An isolated sheet of Al$_{2}$GeI$_{2}$ (two layers, turned 180°, I over Al) was studied in PBE+D3(BJ), where its electronic density of states near the Fermi level (within about 0.2 eV) equals 0.213 states/eV per atom and its binding energy per unit area between the two layers equals 0.273 J/m^2.

Within r2SCAN, of the electrons alone, at long wavelengths, Ca$_{4}$BiSbO (No. 107) is found to have a real part of the refractive index of 2.850 and an optical anisotropy Δn of 0.102.

Within an independent-particle absorption spectrum (r2SCAN+rVV10, shifted to HSE06's gap), Rb$_{2}$CuVS$_{4}$ (No. 70) is found to have an ε$_{∞}$ (IPA) of 5.29, a Δn(ω→0) in the IPA of 0.249, an index of refraction n(λ → ∞) at the independent-particle level of 2.30, a spread in the absorption edge across light polarizations of 0.09 eV and a calculated energy of the absorption threshold above the fundamental gap of 0.33 eV.

Cs₂AgIrCl₆ (Fm3̄m) was studied in PBE, where its volume equals 28 Å3/atom.